DFT results

HSE06 run on Bi2O2Se (I4/mmm) finished: volume of the unit cell (Z = 2) = 183.9 Å³
PET-OMat-S (machine-learned potential) run on HfZr₂N₃ (P3̄m1, trigonal) finished: volume of the unit cell = 71.88 Å³, number of formula units Z = 1
EAM (force field) run on Ta₃PdPt₂ (P4/mmm, tetragonal) (remark: doubtful: it relaxed to a cell whose proportions differ from the given one's by over 8%) finished: volume of the unit cell (Z = 1) = 99.67 Å³
PBE run on Eu₂SiS₄ (P2₁/m, monoclinic) finished: volume of the unit cell (14 atoms) = 334.5 Å³, volume per atom = 23.89 Å³
BLYP run on CeVO₄ (I4₁/amd, tetragonal) finished: volume of the unit cell (24 atoms) = 367.2 Å³, volume per atom = 15.30 Å³
PBE+D3(BJ) run on BiSbSe₃ (Cm, monoclinic) finished: volume of the unit cell = 535.4 Å³, number of formula units Z = 4
LDA run on Sc2TeSe (P4/mmm) finished: volume of the unit cell (4 atoms) = 85.64 Å³
PBEsol run on Ti₃RhZn₂ (P4mm, tetragonal) finished: volume of the unit cell (6 atoms) = 89.37 Å³
HSE06 run on thenardite-type Cd₂SiO₄ finished: volume of the unit cell = 706.2 Å³, number of formula units Z = 8
r2SCAN run on BeMoO₄ (C222₁, orthorhombic) finished: volume of the unit cell (Z = 4) = 463.7 Å³
PBEsol run on Li₂SnN₂ (P3̄m1, trigonal) finished: volume of the unit cell (5 atoms) = 50.18 Å³, volume per atom = 10.04 Å³
r2SCAN run on WC-type MoC finished: volume of the unit cell = 20.68 Å³, number of atoms in the cell = 2
PET-OMat-S (machine-learned potential) run on LaZnAs (Cmcm) finished: volume of the unit cell (Z = 4) = 274.1 Å³, volume per atom = 22.84 Å³
PET-OMAD-S (machine-learned potential) run on SrIr₂As₂ (I4/mmm, tetragonal) finished: volume of the unit cell (Z = 2) = 197.1 Å³
r2SCAN+U run on spinel ZnMn₂O₄ finished: volume of the unit cell (Z = 4) = 303.2 Å³, volume per atom = 10.83 Å³
PBE+D3(BJ) run on berndtite (SnS₂) (P3̄m1, trigonal) finished: volume of the unit cell = 67.70 Å³, number of atoms in the cell = 3
PBEsol run on LaMnSi2 (Cmcm) finished: volume of the unit cell (Z = 4) = 287.2 Å³
CHGNet 0.3.0 (machine-learned potential) run on TiMnFePt (Pmmm, orthorhombic) finished: volume of the unit cell (Z = 1) = 54.86 Å³
r2SCAN run on CdCN2 (R-3m) finished: volume of the unit cell (hexagonal axes) = 158.3 Å³, number of atoms in the cell = 12
PET-OMat-S+D3(BJ) (machine-learned potential) run on 2H-WSSe finished: volume of the unit cell = 112.4 Å³, number of atoms in the cell = 6, volume per atom = 18.73 Å³
PET-OMAD-S (machine-learned potential) run on cubic perovskite CsSnI₃ finished: volume of the unit cell (5 atoms) = 229.1 Å³, volume per atom = 45.82 Å³
r2SCAN run on SmRu₂P₂ (I4/mmm, tetragonal) finished: volume of the unit cell (10 atoms) = 159.9 Å³, volume per atom = 15.99 Å³
r2SCAN run on LiCdAs (P63mc) finished: volume of the unit cell = 124.0 Å³, number of formula units Z = 2
GFN1-xTB (tight binding) run on SnTiVN₄ (Cmc2₁, orthorhombic) (remark: doubtful: it relaxed to a cell whose proportions differ from the given one's by over 8%) finished: volume of the unit cell = 227.4 Å³, number of formula units Z = 4, volume per atom = 8.121 Å³